Al$_2$Si$_2$O$_7$ (space group C2/c), p-type transport / r2SCAN + spin-orbit coupling / Seebeck coefficient at 900 K and a carrier concentration of 1e+18 cm⁻³ 826 μV/K / Seebeck coefficient at 900 K and a carrier concentration of 1e+19 cm⁻³ 628 μV/K / Seebeck coefficient at 900 K and a carrier concentration of 1e+20 cm⁻³ 429 μV/K / Seebeck coefficient at 900 K and a carrier concentration of 1e+21 cm⁻³ 233 μV/K